[r²SCAN] La8Co2Ir in C2/m: shortest La–Co distance = 2.70 angstrom, shortest La–Ir distance = 2.77 angstrom